Calculated properties

| compound | space group | theory | formation energy per atom [eV/atom] |
|---|---|---|---|
| monoclinic Na₃Li₂TlI₆ | C2/m | r²SCAN+rVV10 | -1.3 |
| trigonal Zr₂VS₂Se₄ | P3m1 | LDA | -1.2 |
| tetragonal MgMn₂AlGe₂ | P4mm | r²SCAN | -0.2 |
| monoclinic Zr₃Rh₇Si₄ | C2/m | r²SCAN | -1.1 |